DFT results

formula & symmetry & method & remark & result \\
\hline
RbAu$_{3}$Se$_{2}$ & P$\bar{3}$m1 & HSE06 with spin–orbit coupling & - & undoped a-axis Seebeck coefficient at 900 K -66 μV/K; intrinsic Seebeck coefficient along the c axis at 900 K -202 μV/K \\
K$_{2}$PdAs$_{2}$ & Cmcm & r2SCAN with spin–orbit coupling & The undoped crystal's own electrons and holes change the coefficient by 10 μV/K or more up to 10¹⁸ per cm³ at 600 K and up to 10¹⁹ at 900 K, and the second set's often at heavier doping and lower temperature too. Those values hang on the gap, and on giving electrons and holes the same relaxation time. r2SCAN usually makes a gap too narrow. HSE06 gives these bands a gap of 1.53 eV & undoped a-axis Seebeck coefficient at 600 K -876 μV/K; undoped a-axis Seebeck coefficient at 900 K -640 μV/K; intrinsic Seebeck coefficient along the b axis at 600 K -369 μV/K; intrinsic Seebeck coefficient along the b axis at 900 K -372 μV/K; intrinsic Seebeck coefficient along the c axis at 600 K 748 μV/K; intrinsic Seebeck coefficient along the c axis at 900 K 522 μV/K \\
Ca$_{2}$AgSi$_{3}$ & Fmmm & r2SCAN with spin–orbit coupling & The undoped crystal's own electrons and holes change the coefficient by 10 μV/K or more up to 10²¹ per cm³ at 300 K, up to 10²¹ at 600 K and up to 10²¹ at 900 K, and the second set's often at heavier doping and lower temperature too. Those values, of which some even have their sign reversed, hang on the overlap, and on giving electrons and holes the same relaxation time. r2SCAN can close a real gap. HSE06 gives these bands no gap & intrinsic Seebeck coefficient along the c axis at room temperature -13 μV/K; intrinsic Seebeck coefficient along the c axis at 600 K -24 μV/K; intrinsic Seebeck coefficient along the c axis at 900 K -33 μV/K \\
PtS4F & P-1 & r2SCAN with spin–orbit coupling & - & Seebeck coefficient along the maximum-conductivity direction at zero doping and T = 900 K 329 μV/K; intrinsic S at T = 900 K along the principal axis with the smallest σ -421 μV/K \\
orthorhombic germanium monoselenide & - & HSE06 with spin–orbit coupling & - & undoped a-axis Seebeck coefficient at 900 K -560 μV/K; intrinsic Seebeck coefficient along the b axis at 900 K -142 μV/K; intrinsic Seebeck coefficient along the c axis at 900 K -328 μV/K \\
Ge$_{2}$As$_{2}$Se$_{5}$ & P$\bar{3}$m1 & r2SCAN with spin–orbit coupling & The undoped crystal's own electrons and holes change the coefficient by 10 μV/K or more up to 10¹⁹ per cm³ at 600 K and up to 10¹⁹ at 900 K, and the second set's often at heavier doping and lower temperature too. Those values hang on the gap, and on giving electrons and holes the same relaxation time. r2SCAN usually makes a gap too narrow. HSE06 gives these bands a gap of 0.70 eV & undoped a-axis Seebeck coefficient at room temperature -127 μV/K; undoped a-axis Seebeck coefficient at 600 K -50 μV/K; undoped a-axis Seebeck coefficient at 900 K -46 μV/K; intrinsic Seebeck coefficient along the c axis at room temperature 320 μV/K; intrinsic Seebeck coefficient along the c axis at 600 K 360 μV/K; intrinsic Seebeck coefficient along the c axis at 900 K 230 μV/K \\
Cu2ZnSiSe4 & I-42m & HSE06 with spin–orbit coupling & - & intrinsic thermopower at 900 K -532 μV/K \\
CaGaSn & P6$_{3}$/mmc & HSE06 with spin–orbit coupling & - & undoped a-axis Seebeck coefficient at room temperature -13 μV/K; undoped a-axis Seebeck coefficient at 600 K -29 μV/K; undoped a-axis Seebeck coefficient at 900 K -41 μV/K; intrinsic Seebeck coefficient along the c axis at 900 K -23 μV/K \\
3R-tungsten disulphide & R3m & HSE06 with spin–orbit coupling & - & intrinsic thermopower at 900 K -115 μV/K \\
Ba2GaSnP & P21/m & r2SCAN with spin–orbit coupling & The undoped crystal's own electrons and holes change the coefficient by 10 μV/K or more up to 10¹⁹ per cm³ at 300 K, up to 10²⁰ at 600 K and up to 10²⁰ at 900 K, and the second set's often at heavier doping and lower temperature too. Those values hang on the gap, and on giving electrons and holes the same relaxation time. r2SCAN usually makes a gap too narrow. HSE06 gives these bands a gap of 0.25 eV & Seebeck coefficient along the maximum-conductivity direction at zero doping and T = 300 K 100 μV/K; Seebeck coefficient along the maximum-conductivity direction at zero doping and T = 600 K 86 μV/K; Seebeck coefficient along the maximum-conductivity direction at zero doping and T = 900 K 68 μV/K; intrinsic S at room temperature along the principal axis with the second-largest σ -155 μV/K; intrinsic S at T = 600 K along the principal axis with the second-largest σ -114 μV/K; intrinsic S at T = 900 K along the principal axis with the second-largest σ -94 μV/K \\
BiTeSe3 & P21/m & r2SCAN with spin–orbit coupling & The undoped crystal's own electrons and holes change the coefficient by 10 μV/K or more up to 10²¹ per cm³ at 300 K, up to 10²¹ at 600 K and up to 10²¹ at 900 K, and the second set's often at heavier doping and lower temperature too. Those values, of which some even have their sign reversed, hang on the overlap, and on giving electrons and holes the same relaxation time. r2SCAN can close a real gap. HSE06 gives these bands no gap & intrinsic thermopower at room temperature -1 μV/K; intrinsic thermopower at 600 K -2 μV/K; intrinsic thermopower at 900 K -5 μV/K \\
wurtz-stannite Ag$_{2}$CdGeS$_{4}$ & - & HSE06 with spin–orbit coupling & - & undoped a-axis Seebeck coefficient at 900 K -487 μV/K; intrinsic Seebeck coefficient along the b axis at 900 K -856 μV/K; intrinsic Seebeck coefficient along the c axis at 900 K -867 μV/K \\